{"formula": "Zn₈Se₇S", "sg": "No. 216", "xc": "r²SCAN", "hole Fröhlich coupling constant": 0.89, "dimensionless Fröhlich coupling strength for conduction electrons": 0.40}
{"formula": "Cu₆Zn₃As₄S₁₂", "sg": "No. 146", "xc": "r²SCAN", "hole Fröhlich coupling constant": 0.37, "dimensionless Fröhlich coupling strength for conduction electrons": 0.36}
{"formula": "Cd₄TeSe₃", "sg": "No. 215", "xc": "r²SCAN", "hole Fröhlich coupling constant": 0.90, "dimensionless Fröhlich coupling strength for conduction electrons": 0.35}
{"formula": "Ba₃SiO₅", "sg": "No. 140", "xc": "r²SCAN", "hole Fröhlich coupling constant": 6.1, "dimensionless Fröhlich coupling strength for conduction electrons": 6.4}
{"formula": "scandium aluminum nitride (ScAlN₂)", "sg": "No. 26", "xc": "r²SCAN", "hole Fröhlich coupling constant": 1.4, "dimensionless Fröhlich coupling strength for conduction electrons": 1.8}
{"formula": "hafnium selenide (HfSe₃)", "sg": "No. 11", "xc": "r²SCAN", "hole Fröhlich coupling constant": 0.55, "dimensionless Fröhlich coupling strength for conduction electrons": 0.68}
{"formula": "chalcopyrite AgGaSe₂", "xc": "r²SCAN", "hole Fröhlich coupling constant": 0.54, "dimensionless Fröhlich coupling strength for conduction electrons": 0.26}
{"formula": "antifluorite Mg₂Ge", "xc": "r²SCAN", "hole Fröhlich coupling constant": 0.35, "dimensionless Fröhlich coupling strength for conduction electrons": 0.26}